Compound, Symmetry, Functional, Permittivity at 633 nm (ε1), Permittivity at 633 nm (ε2)
SrCaSn6, P4/mmm, r²SCAN, -31, 20
AgPbBr4, P21/c, r2SCAN+rVV10, 2.4, 1.9
La2MgN, R3m, r2SCAN+rVV10, -5.6, 9.8
CaNiH3, Pm-3m, r²SCAN, -0.25, 0.63
ScPt4Zn3, I4/mmm, r²SCAN, -1.2, 23
Ba3NiC4, C2/m, r²SCAN, 1.7, 7.1
Ti3TaN, C2/m, r²SCAN, -1.3, 21
MgGaSn2, Cmmm, r²SCAN, -34, 18
InTaSe2, P-6m2, r²SCAN, 5.7, 7.5
Hf2SnP, P63/mmc, r²SCAN, 3.3, 20
Sc2HfS4, Cmmm, r²SCAN, 0.11, 1.9
Y2Zn2Sn, Cmmm, r²SCAN, -0.33, 20
CaPdTe, P63/mmc, r²SCAN, 20, 6.4
CaPd2P2, P4/mmm, r²SCAN, -0.10, 10
AcPd4Al, Cmmm, r²SCAN, -5.8, 19
Ta3Ru2Pt, Cmmm, r²SCAN, 7.4, 24
La6Ru2IrAu, R3, r²SCAN, 1.9, 20
AgAuAl, P-6m2, r²SCAN, -11, 29
Y4In5, P63/mcm, r²SCAN, -8.1, 21
Sr2Ag3Ga, Fmmm, r²SCAN, -12, 9.3
Sc3SiN, P4/mbm, r²SCAN, 4.7, 11
YRuGa, Pnma, r²SCAN, -1.9, 20
La2RuIrB2N2, P-4m2, r²SCAN, 2.0, 11
BaPtBi, Imma, r2SCAN+rVV10, 2.9, 11
VMnRu2, Fm-3m, r²SCAN, 14, 40
Ti3Rh3Ge2Si, P-62m, r²SCAN, 7.7, 22
Mg2PdCu2, R-3m, r²SCAN, -11, 6.3
Mg2PtAl3, P63/mmc, r²SCAN, 0.70, 31
NbVSi2As2, P4mm, r²SCAN, 20, 19
HfZr3Au2, P4mm, r²SCAN, 2.3, 26
RaMgGe, P4/nmm, r²SCAN, 13, 23
Sr2CoRu3Si4, P-4m2, r²SCAN, 3.9, 12